First-principles data

rhombohedral ordered AlP$_{0.5}$Sb$_{0.5}$ [No. 160] (P = 3 GPa) was studied in GGA-PBEsol (remark: without LO-TO splitting), where its highest zone-center phonon equals 447 cm-1.
BaMo6Se6 [P-6] was studied in HSE06, where its theoretical band gap equals 0.00 eV.
orthorhombic AlCo$_{2}$ [No. 63] was studied in r²SCAN, where its log moment slope with log volume equals 0.92 and its hydrostatic bulk modulus equals 173 GPa.
monoclinic WRb$_{2}$Br$_{4}$Cl$_{2}$ [No. 12] was studied in r²SCAN+U+rVV10, where its mean Bader charge (Rb) equals 0.87 e, its mean Bader charge (W) equals 1.95 e, its mean Bader charge (Br) equals -0.61 e and its mean Bader charge (Cl) equals -0.63 e.
Within r²SCAN, orthorhombic Cu$_{2}$GeSeTe$_{2}$ [No. 36] is found to have a formation energy of -0.14 eV/atom.
Within r²SCAN, rhombohedral PtTi$_{3}$N [No. 167] is found to have an interband ε2 (3 eV) of 16 and an interband ε2 (5 eV) of 10.
hexagonal WS$_{2}$ [No. 194] (temperature: 300, mass of: W, mass: 96.0) was studied in Boltzmann equation in r²SCAN+rVV10, with W's mass set to 96 (remark: relaxed again to a volume 8% larger than its try's), where its mean lattice thermal conductivity at 300 K by the Boltzmann equation in r2SCAN, with one element's mass changed equals 93.74 W/(m K), its lattice thermal conductivity in its best direction at 300 K by the Boltzmann equation in r2SCAN, with one element's mass changed equals 138.31 W/(m K), its lattice thermal conductivity in its worst direction at 300 K by the Boltzmann equation in r2SCAN, with one element's mass changed equals 4.62 W/(m K), its ratio of the best direction's lattice thermal conductivity to the worst's at 300 K by the Boltzmann equation in r2SCAN, with one element's mass changed equals 29.97, its mean lattice thermal conductivity with one isotope of each element at 300 K by the Boltzmann equation in r2SCAN, with one element's mass changed equals 98.49 W/(m K) and its mean width of the phonons, as a share of their frequency, at 300 K by the Boltzmann equation in r2SCAN, with one element's mass changed equals 0.17 %.
Within r²SCAN+rVV10, tetragonal NaCsTe [No. 129] is found to have a field gradient Vzz (Cs) of 1.65 ×10²¹ V/m², a field gradient's asymmetry (Cs) of 0.00, a quadrupole coupling size (Cs) of 0.137 MHz, a highest NQR line (Cs) of 0.029 MHz, a field gradient Vzz (Na) of 0.29 ×10²¹ V/m² and a field gradient's asymmetry (Na) of 0.00.
Within r²SCAN+U, Fr2WF6 [I4/mmm] is found to have a volume of 22.5 Å³/atom.
orthorhombic AgLa$_{3}$O$_{5}$ [No. 61] was studied in r²SCAN, where its formation energy equals -3.08 eV/atom.
Within LDA, orthorhombic ordered Mg$_{0.75}$Zn$_{0.25}$O [No. 47] ([010] axis strained uniaxially by -1%) is found to have an energy relative to the unstrained cell of 0.822 meV/atom and a uniaxial stress, positive in tension of -2.731 GPa.
The (110) surface of tetragonal ordered ZnTe$_{0.5}$S$_{0.5}$ [No. 122] was studied in r²SCAN+rVV10, where its surface energy equals 0.52 J/m2.
Within r²SCAN, tetragonal Cr$_{4}$CaC$_{4}$ [No. 87] is found to have a quadrupole coupling size (Cr) of 4.13 MHz, a highest NQR line (Cr) of 2.07 MHz, a field gradient Vzz (C) of 1.72 ×10²¹ V/m² and a field gradient's asymmetry (C) of 0.45.
Within r²SCAN, hexagonal PdZr$_{3}$Sc$_{3}$Te$_{2}$ [No. 189] is found to have a plasma frequency of 2.88 eV, a rms Fermi velocity of 2.66 ×10⁵ m/s, a resistivity times mean free path of 18.5 ×10⁻¹⁶ Ω m², a lowest plasma frequency of 1.14 eV, a highest plasma frequency of 4.73 eV and a resistivity times mean free path along best axis of 7.23 ×10⁻¹⁶ Ω m².
Within r²SCAN, monoclinic YLiAs$_{2}$O$_{7}$ [No. 5] is found to have an energy above hull of 69 meV/atom, a cohesive energy of 4.99 eV/atom and a density of 3.93 g/cm³.
Within HSE06, monoclinic MoHfSr$_{2}$O$_{6}$ [No. 14] is found to have a sizes of the largest moments within atomic spheres (Mo) of 1.07 μB.
Within r²SCAN+rVV10, rhombohedral CuLi$_{4}$At$_{5}$ [No. 160] is found to have an energy above hull of 31 meV/atom, a density of 5.60 g/cm³ and a formation energy with spin-orbit coupling of -0.771 eV/atom.
rhombohedral ZrCaP$_{2}$ [No. 160] was studied in PET-OMAD-S (machine-learned potential), where its bulk modulus equals 82 GPa.
orthorhombic VMnMg$_{14}$O$_{16}$ [No. 47] was studied in r²SCAN+U, where its volume equals 9.5 Å³/atom.
monoclinic InAlSc$_{2}$YN$_{5}$ [No. 8] was studied in r²SCAN, where its mean electronic relative permittivity equals 7.886 and its long-wavelength refractive index (mean over directions) equals 2.808.
P4/nmm SnO(001) covered by P$\bar{6}$m2 NbN(10$\bar{1}$1) was studied in r²SCAN+rVV10, where its shortest distance across equals 2.82 Å and its interface dipole equals -0.45 eV.
tetragonal Rb$_{2}$CsPO$_{4}$ [No. 121] was studied in HSE06, where its formation energy equals -2.21 eV/atom.
Within GGA-PBEsol, trigonal CoAgRb$_{2}$Cl$_{6}$ [No. 164] is found to have a formation energy of -1.19 eV/atom.
monoclinic Li$_{3}$IBr$_{2}$ [No. 9] was studied in r²SCAN+rVV10, where its electron density of states mass equals 0.39 m_e, its effective density of conduction states at 300 K equals 6.1e+18 per cm³, its distance to the next conduction band equals 1.39 eV, its hole mass equals 3.0 m_e, its hole density of states mass equals 6.5 m_e and its effective density of valence states at 300 K equals 4.2e+20 per cm³.
tetragonal NpAcSrN$_{4}$ [No. 107] was studied in r²SCAN shifted to the HSE06 gap, where its refractive index at long wavelengths equals 2.96, its electronic permittivity equals 8.75, its refractive index at 589 nm equals 3.59, its birefringence at long wavelengths equals 0.045, its birefringence at 589 nm equals 0.355 and its onset of direct absorption at 1 per μm equals 1.71 eV.
C14H14Cl2Sn [C2/c] was studied in r²SCAN+rVV10, where its field gradient Vzz (Sn) equals -39.4 ×10²¹ V/m², its field gradient's asymmetry (Sn) equals 0.29, its field gradient Vzz (Cl) equals 16.0 ×10²¹ V/m², its field gradient's asymmetry (Cl) equals 0.22, its quadrupole coupling size (Cl) equals 31.7 MHz and its highest NQR line (Cl) equals 16.0 MHz.
SrSeO4 [Cmce] was studied in r²SCAN, where its energy above hull equals 21 meV/atom, its cohesive energy equals 4.45 eV/atom and its density equals 4.09 g/cm³. In the lab, SrSeO4 (P21/c) shows a density of 4.25 g/cm³.
Within HSE06 with spin–orbit coupling, the GaSb$_{0.5}$As$_{0.5}$/In$_{0.3125}$Al$_{0.6875}$As$_{0.8125}$Sb$_{0.1875}$ interface grown on InP(001) is found to have an electron barrier from the first layer into the second of 0.273 eV, a hole barrier from the first layer into the second of 0.487 eV, a theoretical first layer's gap of 0.741 eV and a theoretical second layer's gap of 1.501 eV.
Within r²SCAN+rVV10, the (105) surface of tetragonal AlYSi [No. 109] is found to have a surface energy of 1.31 J/m2.
Within GGA-PBEsol, B2 AlNi is found to have a lattice constant a of 2.863 Å. Experimentally, AlNi (Pm-3m) has a = 2.887 Å (B2).
Ba2Tb2Mn4O11 [Ibam] was studied in r²SCAN+U, where its electron mass (along c) equals 0.59 m_e, its electron mass (along b) equals 4.4 m_e and its electron mass (along a) equals 16 m_e.
Within r²SCAN, SnTiO3 [I4/m] is found to have a hole mass (harmonic mean over directions) of 0.782 m_e.